First-principles data

MgHfNi2 (P4/mmm, no. 123) by DFT-r2SCAN → Hf 5d orbital occupancy per atom 3.3, centre of gravity of the occupied Hf 5d states with respect to the Fermi energy -2.87 eV, Ni 3d orbital occupancy per atom 8.9, centre of gravity of the occupied Ni 3d states with respect to the Fermi energy -2.11 eV
K2CdMnCl6 (Fm-3m, no. 225) by DFT-HSE06 → computed band gap E_g 3.37 eV
Zr6MnRu3Ga2O2 (R-3m, no. 166), double counting: fixed, bands: r2scan, kelvin: 600 by r2SCAN+DMFT at 600 K with a fixed double counting, paramagnetic → DMFT gap in the paramagnetic phase 0.0 eV, DMFT mass enhancement 1.49, DMFT Sommerfeld coefficient per mole of formula units 42.6 mJ/(mol K²), max. long-lived local moment m_z (DMFT, PM phase) 1.17 Bohr magnetons, largest instantaneous local magnetic moment along one axis from DMFT 2.35 Bohr magnetons
Be2C (Fm-3m), at 300 K by DFT-r2SCAN → frequency below which phonons contribute 50% of κ_L 380 1/cm, frequency below which phonons contribute 90% of κ_L 604 1/cm
NaSbF4 (P21/c, no. 14) by DFT-HSE06 → computed band gap E_g 5.57 eV
MnCuZn2 (Fm-3m) by DFT-r2SCAN → logarithmic volume derivative of the magnetic moment 0.48, bulk modulus −V(∂P/∂V) 114 GPa
TlCeTeS (R3m) by r2SCAN+rVV10 → Te 5s orbital occupancy per atom 1.7, occupied Te 5s band centre relative to the VBM -10.83 eV, Te 5p orbital occupancy per atom 4.4, occupied Te 5p band centre relative to the VBM -2.26 eV, S 3p orbital occupancy per atom 4.6, occupied S 3p band centre relative to the VBM -3.07 eV
RbNaZnBr4 (P21/m, no. 11) by r2SCAN+rVV10 → Na quadrupolar coupling constant C_Q (absolute value) 1.33 MHz, maximum sodium nuclear quadrupole resonance (NQR) frequency 0.670 MHz, electric field gradient V_zz at Zn -1.10 ×10²¹ V/m², quadrupole asymmetry parameter for zinc 0.74, Zn quadrupolar coupling constant C_Q (absolute value) 3.25 MHz, maximum zinc nuclear quadrupole resonance (NQR) frequency 0.898 MHz